Ti$_{3}$Ta$_{4}$Ru$_{7}$ intermetallic in No. 166 by PBE → volumetric mass density 12.12 g cm⁻³, energy above the lowest-energy combination of other phases 7 meV per atom, crystal binding energy relative to isolated atoms 7.33 eV/atom, total density of states (TDOS) at E$_{F}$ 1.06 per eV per atom
sodium chromium tin selenide NaCrSn$_{2}$Se$_{6}$ in No. 162 by r2SCAN+rVV10 → volumetric mass density 4.89 g cm⁻³, crystal binding energy relative to isolated atoms 3.51 eV/atom
magnesium osmium silicide Mg$_{2}$OsSi in No. 194 by r2SCAN → volumetric mass density 6.61 g cm⁻³, crystal binding energy relative to isolated atoms 4.31 eV/atom, total density of states (TDOS) at E$_{F}$ 0.545 per eV per atom
RuAgRh2 in P3m1 by SevenNet-0 (machine-learned potential) → C$_{44}$ 34.37 GPa, ν$_{H}$ 0.406, polycrystalline longitudinal sound velocity 4.894 km/s, shear sound speed (polycrystalline) 1.949 km/s, θ$_{D}$^el 266.2 K
strontium tin sulfide Sr$_{3}$SnS$_{4}$ in No. 160 by r2SCAN+rVV10 → volumetric mass density 3.92 g cm⁻³, energy above the lowest-energy combination of other phases 6 meV per atom, crystal binding energy relative to isolated atoms 4.70 eV/atom
B8 MnO by r2SCAN+U → calculated band-gap energy 2.1 eV; vs lab value: MnO (manganosite, Fm-3m): band gap = 3.6 eV
BaZr(AsO$_{4}$)$_{2}$ in No. 12 by r2SCAN → volume per atom 16 Å^3/atom
zinc-blende SiC, -2% [001] uniaxial strain by GFN1-xTB (tight binding) (remark: doubtful: the result may have an error that comes from the set-up or the analysis) → m$_{e}$* 0.44 m0; vs lab value: unstrained SiC (zincblende, F-43m): electron mass = 0.31 m_e
tantalum manganese boride Ta$_{4}$MnB$_{5}$ in No. 63, compare: mixture by RPBE against the same mixture → energy above the competing-phase mixture (RPBE) 30 meV per atom
(105) PrRh2Si2 surface in I4/mmm, no. 139 by r2SCAN → work function φ 3.7 eV
cobalt manganese sulfide CoMnS$_{2}$ in No. 26 by r2SCAN → volumetric mass density 3.76 g cm⁻³, energy above the lowest-energy combination of other phases 24 meV per atom, crystal binding energy relative to isolated atoms 4.26 eV/atom
Ca4Cd2In2Te in I4/mmm by PBE → volumetric mass density 4.77 g cm⁻³, energy above the lowest-energy combination of other phases 115 meV per atom, crystal binding energy relative to isolated atoms 2.38 eV/atom, total density of states (TDOS) at E$_{F}$ 0.32 per eV per atom
BiHgO$_{2}$I in No. 15 by r2SCAN+rVV10 → net magnetic moment μ 0.0 μB per atom
crystal of ZnO with lithium doping of 10^18 per cm³, thermally annealed at 600 °C following 800 °C growth at anion share 0.8 under hydrogen at 10^0 bar by HSE (33% exact exchange) with charged-cell correction (remark: hydrogen from H2 or its compound with the anion, whichever gives it the lower chemical potential) → thermal ionisation energy of the acceptor 0.499 eV
RaGaReN4 in I-4 by r2SCAN → net magnetic moment μ 0.0 μB per atom
holmium indium hydride HoInH in No. 123 by r2SCAN → volumetric mass density 8.79 g cm⁻³, total density of states (TDOS) at E$_{F}$ 0.35 per eV per atom